Calculated properties

When Ge3Si [P-4m2] is calculated with r2SCAN, the unit cell volume is 88.54 Å³ and the number of formula units Z is 1.
When NaCl-type ScSe is calculated with r2SCAN, the cell volume V is 162.7 Å³, the number of atoms in the cell is 8 and the volume per atom is 20.34 Å³.
When TaCuSn [No. 194] is calculated with r²SCAN-L, the volume of the unit cell is 102.3 Å³ and the number of formula units Z is 2.
When zinc-blende GaP [No. 216] is calculated with r2SCAN, the volume of the unit cell (Z = 4) is 161.8 Å³.
We ran HSE06 on V2AsC [P63/mmc] and found that its unit-cell volume is 91.80 Å³, its number of atoms in the cell is 8 and its volume per atom is 11.47 Å³.
When Hf3NbCN3 [No. 123] is calculated with r2SCAN, the cell volume (Z = 1) is 92.61 Å³.
We ran PBE on NiCu4 [No. 12] and found that its volume of the unit cell is 117.1 Å³, its number of atoms in the cell is 10 and its volume per atom is 11.71 Å³.
We ran r2SCAN on Fe3Se4 [No. 25] and found that its unit cell volume (7 atoms) is 169.0 Å³.
We ran r2SCAN on CaLa2Cu2O6 [No. 139] and found that its unit cell volume is 293.7 Å³ and its number of formula units Z is 2.
We ran PET-OMat-S (machine-learned potential) on InVO3 [No. 62] and found that its unit cell volume is 228.2 Å³ and its number of atoms in the cell is 20.
When La3Zn2 [I4/mmm] is calculated with PET-MAD-S 1.6 (machine-learned potential), the cell volume (10 atoms) is 286.2 Å³ and the volume per atom is 28.62 Å³.
When ordered Mg0.8Cd0.2Te [No. 82] is calculated with r2SCAN, the unit cell volume is 681.0 Å³ and the number of atoms in the cell is 20.
When PdNiCuIn [P-1] is calculated with HSE06, the unit cell volume (Z = 1) is 57.16 Å³ and the volume per atom is 14.29 Å³.
We ran OFR2 on Ti2GeC MAX phase and found that its volume of the conventional unit cell is 105.2 Å³ and its number of formula units Z is 2.
When MgGa2SiO6 [No. 87] is calculated with PBEsol, the unit cell volume is 190.9 Å³ and the number of atoms in the cell is 20.
We ran HSE12s on La2Fe2Al2C [No. 12] and found that its unit cell volume is 267.2 Å³ and its number of formula units Z is 2.